MgO in Fm-3m, Li on Mg's site next to a vacancy of Mg by HSE06 (remark: the host may rearrange around Li_Mg–v_Mg(+1); shallow levels aren't counted) => highest charge state in which the defect is stable 1 e
4H-silicon carbide in P63mc, complex of a gallium dopant on a silicon site and a germanium dopant on a silicon site by HSE06 (remark: shallow levels aren't counted) => highest charge state in which the defect is stable 0 e, lowest charge at which the defect is stable -1 e
2H-MoS2 in P63/mmc, Se on S's site next to a vacancy of Mo by HSE06 (remark: shallow levels aren't counted) => highest charge state in which the defect is stable 0 e
bixbyite In2O3 in Ia-3, Al on In's site next to Ga on In's site by HSE06 (remark: shallow levels aren't counted) => highest charge state in which the defect is stable 1 e, lowest charge at which the defect is stable 0 e